First-principles data

N12 predicts that Ga$_{3}$IrLa (space group I4mm) has a volume of the conventional unit cell (Z = 2) of 192.4 Å³.

r2SCANh gives O$_{3}$PbZr (space group Pbam) a unit cell volume (40 atoms) of 572.0 Å³ and a volume per atom of 14.30 Å³.

PBEsol gives In$_{3}$O$_{6}$SnTi$_{2}$ (space group C2/m) a cell volume V of 349.0 Å³, a number of atoms in the cell of 24 and a volume per atom of 14.54 Å³.

r2SCAN predicts that Fe$_{5}$Si$_{3}$ (space group Im$\bar{3}$m) has a volume of the unit cell (16 atoms) of 168.1 Å³ and a volume per atom of 10.50 Å³.